DFT results

- PdTeI2 (space group P21/m): PBEsol+DMFT electronic specific-heat coefficient γ 0.624 mJ/(mol K²)
- Sr7Mg5Cd12As16 (space group C2/m), element: Mg: a learned potential, harmonic, on a structure that the potential relaxed and DFT didn't MLIP highest zone-center phonon frequency without the non-analytical correction 266 1/cm, lowest phonon frequency at cell-doubling wavevectors from a machine-learning potential (negative if imaginary) 16 1/cm, highest phonon frequency from a machine-learned interatomic potential 271 1/cm, first moment of the normalised phonon DOS from a machine-learned potential 134 1/cm, MLIP vibrational entropy S_vib at 298 K 1568 J/(mol K), average vibrational frequency of Mg from a machine-learning potential 193 1/cm
- SrNbF7 (space group P21/m): r2SCAN Cv (T = 50 K) 42.3 J/(mol K), Cv (T = 100 K) 91.8 J/(mol K), Cv (T = 200 K) 155.7 J/(mol K), Cv (T = 298 K) 185.4 J/(mol K), Cv (T = 600 K) 213.3 J/(mol K), Cv (T = 1000 K) 220.5 J/(mol K)
- CaLaZn2 (space group Fm-3m): r2SCAN energy above the convex hull 0.0 meV/atom, atomization energy per atom 2.56 eV/atom, DOS(EF) 0.75 per eV per atom, bare electronic specific heat coefficient γ 7.08 mJ/(mol K²), density 5.06 g cm⁻³